First-principles data

rhombohedral CsPb2BiSe2S2 (R-3m); r²SCAN+rVV10; formation enthalpy: -0.80 eV atom⁻¹
La3TiSe6 (Cmc21); HSE06; largest sphere-integrated Ti moment magnitude: 0.81 μ_B
tetragonal Tb2CoGa8 (P4/mmm); r2SCAN; volume per atom: 17.7 Å³/atom
monoclinic Re3S5Te (Cm); rev-vdW-DF2; volume per atom: 19.0 Å³/atom